Calculated properties

Ba1 Lu1 Pt2 (#59) by r²SCAN -> volume of the conventional unit cell (Z = 2) 203.5 Å³, volume per atom 25.44 Å³
Co12 Lu2 P7 (#174) by PBE -> volume of the conventional unit cell (21 atoms) 247.6 Å³
Bi1 Cs1 Sr1 (#129) by PBE0+SOC -> volume of the conventional unit cell 303.6 Å³, number of atoms in the cell 6
Al5 Ni1 Pt1 Ru3 (#99) by PBEsol -> volume of the conventional unit cell 131.0 Å³, number of formula units Z 1
RbNbTe2 (P63/mmc) by r²SCAN -> volume of the conventional unit cell (8 atoms) 237.7 Å³, volume per atom 29.71 Å³
Ca2 Li1 N2 Pt1 (#47) by r²SCAN+rVV10 -> volume of the conventional unit cell 96.90 Å³, number of atoms in the cell 6
ZnMnO2 (Pmn21) by r²SCAN -> volume of the conventional unit cell 99.20 Å³, number of formula units Z 2, volume per atom 12.40 Å³
Ge1 O6 Si1 Sn2 (#146) by PBEsol -> volume of the conventional unit cell (hexagonal axes) 424.1 Å³, number of formula units Z 3
P7 Rb3 (#76) by HSE06 -> volume of the conventional unit cell 1287 Å³, number of atoms in the cell 40
Au2 Ca3 Sb2 (#12) by r²SCAN+rVV10 -> volume of the conventional unit cell (Z = 2) 366.7 Å³
PbS (Cmcm) by r²SCAN+rVV10 -> volume of the conventional unit cell (Z = 4) 206.4 Å³, volume per atom 25.80 Å³
Cu8 F60 Mn1 Ta10 (#2) by r²SCAN+U -> volume of the conventional unit cell (79 atoms) 1908 Å³
Cu1 In1 Te2 (#122) by PET-MAD-S 1.6 (machine-learned potential) -> volume of the conventional unit cell (16 atoms) 484.4 Å³, volume per atom 30.27 Å³
Au2 Ir1 Mg3 (#123) by r²SCAN -> volume of the conventional unit cell 99.08 Å³, number of atoms in the cell 6
C8H7SbTe2 (#4) by r²SCAN+D3(BJ) -> volume of the conventional unit cell 504.2 Å³, number of formula units Z 2
MgGeAs2 (I-42d) by PET-OMAD-S+D3(BJ) (machine-learned potential) -> volume of the conventional unit cell (Z = 4) 381.5 Å³, volume per atom 23.84 Å³